Computed values

Fm-3m VH2(111) on P21/c ZnAs2(010) was studied in r2SCAN+rVV10 (remark: this method failed a lab check: work of separation), where its work of separation (WoS) equals 0.683 J/m2.